Calculated properties

ScNb2B4 (Immm) was studied in DFT (r2SCAN), where its energy of formation equals -0.87 eV/atom.